{"formula": "Ti4PSe5", "sg": "C2/m", "xc": "r2SCAN", "absorptive part of the interband relative permittivity at 3 eV": 8.3, "absorptive part of the interband relative permittivity at 5 eV": 7.8}
{"formula": "LaY2Bi3", "sg": "Immm", "xc": "r²SCAN+rVV10", "absorptive part of the interband relative permittivity at 3 eV": 13, "absorptive part of the interband relative permittivity at 5 eV": 9.1}